Calculated properties

When monoclinic tantalum pentachloride (TaCl5) in C2/m is calculated with HSE06, the unit cell volume is 2574 Å³ and the number of formula units Z is 12.

When hexagonal La6InSn2 in P-62m is calculated with r2SCAN+SOC, the unit cell volume (Z = 1) is 305.2 Å³.

When CoNiGe4 in P4/mmm is calculated with PET-OMat-S (machine-learned potential), the unit cell volume (Z = 1) is 91.50 Å³ and the volume per atom is 15.25 Å³.

When monoclinic ZrTiSe5S in Pm is calculated with HSE06+D3(BJ), the unit cell volume is 166.2 Å³ and the number of atoms in the cell is 8.

When Ni3MnO4 in I4/mmm is calculated with r2SCANh, the unit cell volume is 151.0 Å³ and the number of formula units Z is 2.

We ran SevenNet-0+D3(BJ) (machine-learned potential) on tetragonal LiSr2BiO in P4/mmm and found that its unit cell volume (5 atoms) is 117.9 Å³.

When rhombohedral SrPu(BO3)2 in R-3 is calculated with r2SCAN, the unit cell volume (hexagonal axes) is 397.5 Å³ and the number of atoms in the cell is 30.

When trigonal CaScCu2Ga2 in P-3m1 is calculated with HSE06, the unit cell volume is 113.6 Å³ and the number of formula units Z is 1.